crystal	symmetry	system	method	remark	cleaving energy [J m-2]
α-SnSe	Pnma	sheet, 2 layers	rVV10	-	0.53
ordered In0.25Ga0.75Se	No. 8	nanosheet, 1L	PET-MAD-S 1.6+D3(BJ) (machine-learned potential)	-	0.30
CuSnO2	No. 99	nanosheet, 2-layer	PBE+D3(BJ)	-	0.39
GeTiO3	No. 148	nanosheet, 1L	rVV10	-	0.30
α-GeSe	Pnma	sheet, 2 layers	LDA	doubtful	0.42
TlGaS2	P3m1	sheet, 4 layers	PBE+D3(BJ)	-	0.42
C	R-3m	sheet, 1 layer	LDA	-	0.11
Pt2SnS6	No. 12	nanosheet, 2-layer	r2SCAN+D3(BJ)	-	0.33
Bi2Sb4Se6Te3	No. 12	nanosheet, 1L	PET-OMat-S+D3(BJ) (machine-learned potential)	-	0.37
ordered GaTe0.5Se0.5	No. 156	nanosheet, 1L	PBE+D3(BJ)	-	0.31
1T-FeCl2	P-3m1	sheet, 4 layers	rev-vdW-DF2	-	0.25
SnSb2Se2Te2	No. 160	nanosheet, 2-layer	PET-OMat-S+D3(BJ) (machine-learned potential)	-	0.47
SnTiSe2Te2	No. 6	nanosheet, 1L	r2SCAN+D3(BJ)	-	0.32
ZrHf2S6	No. 12	nanosheet, 2-layer	PBE+D3(BJ)	-	0.41
Zn2PBr	No. 156	nanosheet, 3-layer	PBE+D3(BJ)	-	0.33
ordered W0.5Mo0.5S2	No. 51	nanosheet, 4-layer	PBE+D3(BJ)	-	0.56
MoSeTe	P-3m1	sheet, 4 layers	PET-OMat-S+D3(BJ) (machine-learned potential)	-	0.63
ZrHfN2I2	No. 160	nanosheet, 1L	PBE+D3(BJ)	-	0.36
ordered In0.75Ga0.25Se	No. 8	nanosheet, 2-layer	SevenNet-0+D3(BJ) (machine-learned potential)	-	0.29
SnGeSeTe	P21/m	sheet, 1 layer	rev-vdW-DF2	doubtful	0.47
ordered In0.5Ga0.5Se	No. 164	nanosheet, 1L	LDA	-	0.15
bismuth telluroiodide	No. 156	nanosheet, 3-layer	PBE+D3(BJ)	-	0.34
SnSSe	No. 8	nanosheet, 2-layer	PBE+D3(BJ)	-	0.35
InSbSeTe2	No. 160	nanosheet, 2-layer	PBE+D3(BJ)	-	0.48
romarchite (tin monoxide)	-	nanosheet, 2-layer	PBE+D3(BJ)	-	0.57
bismuth sulfide	No. 166	nanosheet, 1L	PBE+D3	-	0.36
tetradymite-type Sb2SeTe2	No. 166	nanosheet, 1L	PET-OMat-S+D3(BJ) (machine-learned potential)	-	0.39
TiSSe	No. 156	nanosheet, 4-layer	LDA	-	0.37
ZrHfN2Cl2	No. 12	nanosheet, 2-layer	PBE+D3(BJ)	-	0.29
SnZrSSe3	No. 8	nanosheet, 1L	PBE+D3(BJ)	-	0.37
indium monotelluride	No. 160	nanosheet, 2-layer	r2SCAN+D3(BJ)	-	0.24
hafnium ditelluride	No. 164	nanosheet, 2-layer	LDA	-	0.36